DFT results

crystal & space group & functional & remark & result & measured \\
\hline
GaSbTe$_{3}$ & P2$_{1}$/m, #11 & r2SCAN and r2SCAN+rVV10 & - & high-frequency dielectric constant 16.4; ε$_{0}$ − ε$_{∞}$ 28.4; optical index n 4.05; n$_{max}$ − n$_{min}$ 0.848; optical reflectivity at photon energies below E$_{g}$ 0.365; α$_{el}$ 33.2 Å³ per formula unit & - \\
MgHgO2 & C2/c & r2SCAN & - & high-frequency dielectric constant 4.85; ε$_{0}$ − ε$_{∞}$ 5.11; optical index n 2.20; n$_{max}$ − n$_{min}$ 0.300; optical reflectivity at photon energies below E$_{g}$ 0.141; α$_{el}$ 6.99 Å³ per formula unit & - \\
As$_{2}$Te$_{2}$S & R$\bar{3}$m, #166 & HSE06+D3 & - & high-frequency dielectric constant 32.34; wavenumber of the lowest optical phonon at the Γ point 53 cm-1; top of the phonon spectrum at Γ with the LO–TO correction applied 277 cm-1 & - \\
scheelite-type LaAsO$_{4}$ & - & HSE06 & - & high-frequency dielectric constant 3.54; optical index n 1.88; n$_{max}$ − n$_{min}$ 0.016; optical reflectivity at photon energies below E$_{g}$ 0.093; α$_{el}$ 8.75 Å³ per formula unit & - \\
Cr$_{2}$F$_{7}$ (chromium fluoride) & Imma, #74 & r2SCAN+U and HSE06 & - & high-frequency dielectric constant 2.45; ε$_{0}$ − ε$_{∞}$ 2.92; optical index n 1.56; n$_{max}$ − n$_{min}$ 0.023; optical reflectivity at photon energies below E$_{g}$ 0.048; α$_{el}$ 9.35 Å³ per formula unit & - \\
MgMnF$_{4}$ (magnesium manganese fluoride) & C2/c, #15 & r2SCAN+U and HSE06 & - & high-frequency dielectric constant 2.15; ε$_{0}$ − ε$_{∞}$ 6.06; optical index n 1.47; n$_{max}$ − n$_{min}$ 0.022; optical reflectivity at photon energies below E$_{g}$ 0.036; α$_{el}$ 4.54 Å³ per formula unit & MgMnF4 (phase not stated): refractive index = 1.452 (at 589 nm, greatest principal value) \\
davanite (K$_{2}$TiSi$_{6}$O$_{15}$) & - & r2SCAN & - & high-frequency dielectric constant 2.70; ε$_{0}$ − ε$_{∞}$ 5.16; optical index n 1.64; n$_{max}$ − n$_{min}$ 0.049; optical reflectivity at photon energies below E$_{g}$ 0.059; α$_{el}$ 27.5 Å³ per formula unit & refractive index = 1.69 (davanite, at 589 nm, greatest principal value) \\
ZnFeO(PO$_{4}$) & Cc, #9 & HSE06 & - & high-frequency dielectric constant 3.56; optical index n 1.89; n$_{max}$ − n$_{min}$ 0.241; optical reflectivity at photon energies below E$_{g}$ 0.094; α$_{el}$ 10.2 Å³ per formula unit & - \\
TaMoO4 & Cmmm & PBEsol+U & has imaginary modes & high-frequency dielectric constant 6.10; optical index n 2.47; n$_{max}$ − n$_{min}$ 0.385; optical reflectivity at photon energies below E$_{g}$ 0.179; α$_{el}$ 10.7 Å³ per formula unit; highest longitudinal-optic (LO) polar mode frequency 802 cm-1 & - \\
Na$_{2}$BaFeV$_{2}$O$_{8}$ & C2/m, #12 & r2SCAN+U and HSE06 & has imaginary modes & high-frequency dielectric constant 3.61; optical index n 1.90; n$_{max}$ − n$_{min}$ 0.075; optical reflectivity at photon energies below E$_{g}$ 0.096; α$_{el}$ 21.3 Å³ per formula unit; highest longitudinal-optic (LO) polar mode frequency 951 cm-1 & - \\
MnTi(BO3)2 & R-3 & r2SCAN+U and HSE06 & - & high-frequency dielectric constant 4.07; ε$_{0}$ − ε$_{∞}$ 11.4; optical index n 2.02; n$_{max}$ − n$_{min}$ 0.134; optical reflectivity at photon energies below E$_{g}$ 0.114; α$_{el}$ 11.6 Å³ per formula unit & - \\
SnWO4 & Pnna & r2SCAN & has imaginary modes & high-frequency dielectric constant 6.40; optical index n 2.53; n$_{max}$ − n$_{min}$ 0.248; optical reflectivity at photon energies below E$_{g}$ 0.188; α$_{el}$ 12.7 Å³ per formula unit; highest longitudinal-optic (LO) polar mode frequency 854 cm-1 & - \\